NbCoSn in F-43m by r2SCAN + SOC (remark: The undoped crystal's own electrons and holes change the coefficient by 10 μV/K or more up to 10¹⁹ per cm³ at 900 K, and the second set's often at heavier doping and lower temperature too. Those values hang on the gap, and on giving electrons and holes the same relaxation time. HSE06 gives these bands a gap of 1.41 eV) => ratio of electrical conductivity to relaxation time at 600 K without doping 0.00041 ×10¹⁸ per Ω m s, ratio of electrical conductivity to relaxation time at 900 K without doping 0.032 ×10¹⁸ per Ω m s
hexagonal Ti₂Co₃Si in P6₃/mmc, No. 194 by r2SCAN meta-GGA => density of states at the Fermi level 0.89 per eV per atom
trigonal CsTlHfF₆ in P312, No. 149 by r2SCAN meta-GGA => electron band mass 1.30 m₀
ilmenite-type zinc metasilicate in R3̄, No. 148, +2% equibiaxial strain in (101̄0), other strain components zero by DFT (PBEsol) => strain energy per atom 9.239 meV atom⁻¹, average in-plane stress (σxx + σyy)/2 (tensile > 0) 8.222 GPa
Be5Se4S in P-4m2 by r2SCAN+rVV10 => incompressibility 85 GPa
rhombohedral Mn₅Ni₈Sn₃ in R3̄m, No. 166 by r2SCAN meta-GGA => density of states at the Fermi level 0.56 per eV per atom
melt-quenched amorphous Ge–Si–Te (7 at.% Ge, 31 at.% Si and 62 at.% Te) by r2SCAN+rVV10 (remark: a learned potential made the glass) => density 4.438 g/cm³, E 18.637 GPa, average atomic coordination 2.767, average distance between bonded atoms 2.548 Å, ΔE_form 0.022 eV per atom
monoclinic Ag₃TcBr₇ in Cm, No. 8 by r2SCAN+rVV10 => energy above the hull (EAH) 76 meV atom⁻¹, cohesive energy of the solid 2.84 eV per atom, density 5.24 g/cm³
rhombohedral BaGeTe₂ in R3̄m, No. 166 by PET-MAD-S 1.6 (machine-learned potential) => frequency of the lowest Γ-point optical mode (negative values denote imaginary frequencies) 31.04 cm-1
hexagonal magnesium imide (MgNH) in P6/m, No. 175, Si incorporated on the N sublattice (Si_N) by HSE06 hybrid DFT (remark: further charges may be stable) => transition level ε(+/3+) measured from the VBM 1.76 eV, transition level ε(+/3+) measured down from the CBM 1.75 eV, transition level ε(0/+) measured from the VBM 2.00 eV, donor ionization energy (0/+) 1.51 eV, acceptor ionization energy (−/0) 2.80 eV, transition level ε(−/0) measured down from the CBM 0.71 eV
monoclinic lanthanum zirconate (La₂Zr₂O₇) in C2/m, No. 12, T/K = 600 by r2SCAN meta-GGA => median phonon MFP for thermal transport 14 nm, median velocity of the phonons responsible for heat conduction 2.9 km s⁻¹, median heat-carrier lifetime 4.3 ps
Sr5P2O2 in P42/mbc by r2SCAN meta-GGA => total magnetic moment per atom 0.00 μB per atom